| Compound | Symmetry | Theory | Result |
|---|---|---|---|
| MnFe₃Si₄ | R3 | DFT-r2SCAN | worst-axis resistivity scaling figure of merit ρ0 × λ 34.2 ×10⁻¹⁶ Ω m²; transport spin polarisation -16 % |
| CrNiP | Pnma | DFT-r2SCAN | worst-axis resistivity scaling figure of merit ρ0 × λ 61.6 ×10⁻¹⁶ Ω m²; transport spin polarisation 72 % |
| BaPd₂Sn₂ | C2/m | DFT-r2SCAN | worst-axis resistivity scaling figure of merit ρ0 × λ 22.2 ×10⁻¹⁶ Ω m² |
| (O₂)PtF₆ | R3̄ | r2SCAN+rVV10 | worst-axis resistivity scaling figure of merit ρ0 × λ 330 ×10⁻¹⁶ Ω m²; transport spin polarisation 100 % |
| Ti₃MoB₄ | Pm | DFT-r2SCAN | worst-axis resistivity scaling figure of merit ρ0 × λ 27.4 ×10⁻¹⁶ Ω m² |
| Zr2TaPt | P4/mmm | DFT-r2SCAN | worst-axis resistivity scaling figure of merit ρ0 × λ 13.4 ×10⁻¹⁶ Ω m² |
| Ni₄Zn₃Sn | I4/mmm | DFT-r2SCAN | worst-axis resistivity scaling figure of merit ρ0 × λ 9.05 ×10⁻¹⁶ Ω m² |
| BaAgZnSn₂ | I4̄m2 | DFT-r2SCAN | worst-axis resistivity scaling figure of merit ρ0 × λ 24.8 ×10⁻¹⁶ Ω m² |